With DFT (r2SCAN), we obtain for cubic zinc sulfide a volume of the unit cell of 156.4 Å³ and a number of formula units Z of 4.
Calculations on UAlGe2 (P4/mmm) with DFT (r2SCAN) yield a volume of the conventional unit cell (Z = 1) of 75.96 Å³.
With PET-OMAD-S (machine-learned potential), we obtain for YTiZr2 (P3m1) a cell volume (Z = 3) of 271.8 Å³.
Calculations on Fe5CoB2 (C2/m) with DFT (r2SCAN) yield a volume of the conventional unit cell (Z = 8) of 638.1 Å³.
With r²SCAN+rVV10, we obtain for PrTeBr (P4/nmm) a unit cell volume of 179.3 Å³ and a number of formula units Z of 2.
With hybrid DFT (HSE06), we obtain for 9R-barium germanate a volume of the conventional unit cell (hexagonal axes, Z = 9) of 584.6 Å³.
With DFT (r2SCAN), we obtain for SrLaAgSe3 (Cmcm) a volume of the unit cell of 667.3 Å³, a number of atoms in the cell of 24 and a volume per atom of 27.81 Å³.
Calculations on Pb2Zn2S3Te (R3m) with SOGGA yield a unit cell volume (hexagonal axes) of 632.6 Å³ and a number of formula units Z of 3.
With r²SCAN+D3(BJ)-ATM, we obtain for LaAuCdGe2 (I-4m2) a conventional cell volume (Z = 2) of 215.2 Å³.
Calculations on AuAlCl4 (R-3m) with DFT (LDA) yield a cell volume V (hexagonal axes) of 356.8 Å³ and a number of atoms in the cell of 18.
With rev-vdW-DF2, we obtain for ZrWMo2Si8 (P4/mmm) a unit cell volume of 170.9 Å³, a number of formula units Z of 1 and a volume per atom of 14.25 Å³.
Calculations on Fe2CoPd3 (P4/mmm) with PET-OMat-S (machine-learned potential) yield a volume of the unit cell of 81.77 Å³ and a number of atoms in the cell of 6.